{"formula": "ordered Hf0.75Ti0.25Si", "sg": "Pm", "xc": "r2SCAN", "plasma frequency [eV]": 2.67, "rms Fermi velocity [×10⁵ m/s]": 4.67, "resistivity times mean free path [×10⁻¹⁶ Ω m²]": 33.2, "lowest plasma frequency [eV]": 2.58, "highest plasma frequency [eV]": 2.75, "resistivity times mean free path along best axis [×10⁻¹⁶ Ω m²]": 30.5}
{"formula": "Sm3TiSb5", "sg": "P63/mcm", "xc": "r²SCAN+rVV10", "plasma frequency [eV]": 3.28, "rms Fermi velocity [×10⁵ m/s]": 5.42, "resistivity times mean free path [×10⁻¹⁶ Ω m²]": 30.0, "lowest plasma frequency [eV]": 2.09, "highest plasma frequency [eV]": 4.85, "resistivity times mean free path along best axis [×10⁻¹⁶ Ω m²]": 16.3}
{"formula": "Fe2TiIn", "sg": "P4/mmm", "xc": "r2SCAN", "plasma frequency [eV]": 4.57, "rms Fermi velocity [×10⁵ m/s]": 3.83, "resistivity times mean free path [×10⁻¹⁶ Ω m²]": 11.1, "lowest plasma frequency [eV]": 4.07, "highest plasma frequency [eV]": 5.42, "resistivity times mean free path along best axis [×10⁻¹⁶ Ω m²]": 9.01}
{"formula": "Ru2Si", "sg": "I4/mmm", "xc": "r2SCAN", "plasma frequency [eV]": 6.17, "rms Fermi velocity [×10⁵ m/s]": 4.65, "resistivity times mean free path [×10⁻¹⁶ Ω m²]": 6.60, "lowest plasma frequency [eV]": 5.03, "highest plasma frequency [eV]": 6.66, "resistivity times mean free path along best axis [×10⁻¹⁶ Ω m²]": 5.93}
{"formula": "CaZn11Ge", "sg": "C2/m", "xc": "r2SCAN", "plasma frequency [eV]": 5.58, "rms Fermi velocity [×10⁵ m/s]": 8.81, "resistivity times mean free path [×10⁻¹⁶ Ω m²]": 15.1, "lowest plasma frequency [eV]": 4.94, "highest plasma frequency [eV]": 6.60, "resistivity times mean free path along best axis [×10⁻¹⁶ Ω m²]": 11.3}
{"formula": "La3ScGe2", "sg": "Immm", "xc": "r2SCAN", "plasma frequency [eV]": 2.23, "rms Fermi velocity [×10⁵ m/s]": 2.67, "resistivity times mean free path [×10⁻¹⁶ Ω m²]": 29.2, "lowest plasma frequency [eV]": 1.71, "highest plasma frequency [eV]": 2.76, "resistivity times mean free path along best axis [×10⁻¹⁶ Ω m²]": 21.0}
{"formula": "Ba6Zn2N", "sg": "P21/c", "xc": "r2SCAN", "plasma frequency [eV]": 0.83, "rms Fermi velocity [×10⁵ m/s]": 1.71, "resistivity times mean free path [×10⁻¹⁶ Ω m²]": 137, "lowest plasma frequency [eV]": 0.63, "highest plasma frequency [eV]": 0.98, "resistivity times mean free path along best axis [×10⁻¹⁶ Ω m²]": 110}
{"formula": "Mg8Rh2Cu", "sg": "C2/m", "xc": "r2SCAN", "plasma frequency [eV]": 5.02, "rms Fermi velocity [×10⁵ m/s]": 7.22, "resistivity times mean free path [×10⁻¹⁶ Ω m²]": 14.8, "lowest plasma frequency [eV]": 4.87, "highest plasma frequency [eV]": 5.19, "resistivity times mean free path along best axis [×10⁻¹⁶ Ω m²]": 14.0}
{"formula": "Ba2IrSi", "sg": "R3m", "xc": "r²SCAN+rVV10", "plasma frequency [eV]": 3.03, "rms Fermi velocity [×10⁵ m/s]": 3.82, "resistivity times mean free path [×10⁻¹⁶ Ω m²]": 22.2, "lowest plasma frequency [eV]": 1.12, "highest plasma frequency [eV]": 3.62, "resistivity times mean free path along best axis [×10⁻¹⁶ Ω m²]": 15.6}
{"formula": "BaRh5Sb3", "sg": "Cmcm", "xc": "r2SCAN", "plasma frequency [eV]": 2.10, "rms Fermi velocity [×10⁵ m/s]": 2.67, "resistivity times mean free path [×10⁻¹⁶ Ω m²]": 32.0, "lowest plasma frequency [eV]": 1.61, "highest plasma frequency [eV]": 2.44, "resistivity times mean free path along best axis [×10⁻¹⁶ Ω m²]": 25.8}
{"formula": "ScAu2Si", "sg": "Cmcm", "xc": "r2SCAN", "plasma frequency [eV]": 3.86, "rms Fermi velocity [×10⁵ m/s]": 5.40, "resistivity times mean free path [×10⁻¹⁶ Ω m²]": 18.7, "lowest plasma frequency [eV]": 3.22, "highest plasma frequency [eV]": 4.89, "resistivity times mean free path along best axis [×10⁻¹⁶ Ω m²]": 12.5}
{"formula": "HfNbSi2", "sg": "Pmc21", "xc": "r2SCAN", "plasma frequency [eV]": 3.96, "rms Fermi velocity [×10⁵ m/s]": 4.77, "resistivity times mean free path [×10⁻¹⁶ Ω m²]": 16.3, "lowest plasma frequency [eV]": 3.54, "highest plasma frequency [eV]": 4.56, "resistivity times mean free path along best axis [×10⁻¹⁶ Ω m²]": 11.8}
{"formula": "Ba2NiRhIn6", "sg": "R-3m", "xc": "r2SCAN", "plasma frequency [eV]": 2.39, "rms Fermi velocity [×10⁵ m/s]": 5.01, "resistivity times mean free path [×10⁻¹⁶ Ω m²]": 45.3, "lowest plasma frequency [eV]": 2.29, "highest plasma frequency [eV]": 2.57, "resistivity times mean free path along best axis [×10⁻¹⁶ Ω m²]": 41.1}
{"formula": "Cu3Ga", "sg": "I4/mmm", "xc": "r2SCAN", "plasma frequency [eV]": 9.28, "rms Fermi velocity [×10⁵ m/s]": 12.1, "resistivity times mean free path [×10⁻¹⁶ Ω m²]": 6.98, "lowest plasma frequency [eV]": 9.28, "highest plasma frequency [eV]": 9.29, "resistivity times mean free path along best axis [×10⁻¹⁶ Ω m²]": 6.98}
{"formula": "Sc3Mg3Pd2Au", "sg": "P-62m", "xc": "r2SCAN", "plasma frequency [eV]": 3.37, "rms Fermi velocity [×10⁵ m/s]": 3.28, "resistivity times mean free path [×10⁻¹⁶ Ω m²]": 16.6, "lowest plasma frequency [eV]": 2.49, "highest plasma frequency [eV]": 4.66, "resistivity times mean free path along best axis [×10⁻¹⁶ Ω m²]": 8.80}
{"formula": "La6Ge2Sb3Te", "sg": "C2/m", "xc": "r²SCAN+rVV10", "plasma frequency [eV]": 2.32, "rms Fermi velocity [×10⁵ m/s]": 3.59, "resistivity times mean free path [×10⁻¹⁶ Ω m²]": 35.2, "lowest plasma frequency [eV]": 1.89, "highest plasma frequency [eV]": 2.52, "resistivity times mean free path along best axis [×10⁻¹⁶ Ω m²]": 31.1}
{"formula": "Ca2Rh3CuAs4", "sg": "P-4m2", "xc": "r2SCAN", "plasma frequency [eV]": 4.30, "rms Fermi velocity [×10⁵ m/s]": 4.76, "resistivity times mean free path [×10⁻¹⁶ Ω m²]": 13.4, "lowest plasma frequency [eV]": 2.86, "highest plasma frequency [eV]": 4.86, "resistivity times mean free path along best axis [×10⁻¹⁶ Ω m²]": 10.7}
{"formula": "Sc3Rh4", "sg": "R-3", "xc": "r2SCAN", "plasma frequency [eV]": 2.80, "rms Fermi velocity [×10⁵ m/s]": 3.00, "resistivity times mean free path [×10⁻¹⁶ Ω m²]": 21.1, "lowest plasma frequency [eV]": 2.72, "highest plasma frequency [eV]": 2.94, "resistivity times mean free path along best axis [×10⁻¹⁶ Ω m²]": 19.6}
{"formula": "Sc2TiAuO", "sg": "P4/mmm", "xc": "r2SCAN", "plasma frequency [eV]": 2.28, "rms Fermi velocity [×10⁵ m/s]": 3.10, "resistivity times mean free path [×10⁻¹⁶ Ω m²]": 32.8, "lowest plasma frequency [eV]": 1.91, "highest plasma frequency [eV]": 2.89, "resistivity times mean free path along best axis [×10⁻¹⁶ Ω m²]": 25.3}
{"formula": "HoIrIn", "sg": "P-62m", "xc": "r2SCAN", "plasma frequency [eV]": 3.25, "rms Fermi velocity [×10⁵ m/s]": 3.91, "resistivity times mean free path [×10⁻¹⁶ Ω m²]": 19.7, "lowest plasma frequency [eV]": 2.64, "highest plasma frequency [eV]": 4.22, "resistivity times mean free path along best axis [×10⁻¹⁶ Ω m²]": 11.6}
{"formula": "YMn4Si2", "sg": "Cmmm", "xc": "r2SCAN", "plasma frequency [eV]": 1.97, "rms Fermi velocity [×10⁵ m/s]": 2.72, "resistivity times mean free path [×10⁻¹⁶ Ω m²]": 36.5, "lowest plasma frequency [eV]": 0.86, "highest plasma frequency [eV]": 2.57, "resistivity times mean free path along best axis [×10⁻¹⁶ Ω m²]": 21.0}
{"formula": "Y3Pt2Zn4", "sg": "C2/m", "xc": "r2SCAN", "plasma frequency [eV]": 4.26, "rms Fermi velocity [×10⁵ m/s]": 4.69, "resistivity times mean free path [×10⁻¹⁶ Ω m²]": 14.0, "lowest plasma frequency [eV]": 3.67, "highest plasma frequency [eV]": 5.02, "resistivity times mean free path along best axis [×10⁻¹⁶ Ω m²]": 11.0}
{"formula": "Li6Eu2P5", "sg": "I4/mmm", "xc": "r2SCAN", "plasma frequency [eV]": 1.47, "rms Fermi velocity [×10⁵ m/s]": 2.34, "resistivity times mean free path [×10⁻¹⁶ Ω m²]": 55.0, "lowest plasma frequency [eV]": 1.06, "highest plasma frequency [eV]": 1.64, "resistivity times mean free path along best axis [×10⁻¹⁶ Ω m²]": 44.1}
{"formula": "SrMg2Si2", "sg": "I4/mmm", "xc": "r2SCAN", "plasma frequency [eV]": 2.55, "rms Fermi velocity [×10⁵ m/s]": 5.11, "resistivity times mean free path [×10⁻¹⁶ Ω m²]": 41.0, "lowest plasma frequency [eV]": 2.46, "highest plasma frequency [eV]": 2.73, "resistivity times mean free path along best axis [×10⁻¹⁶ Ω m²]": 35.4}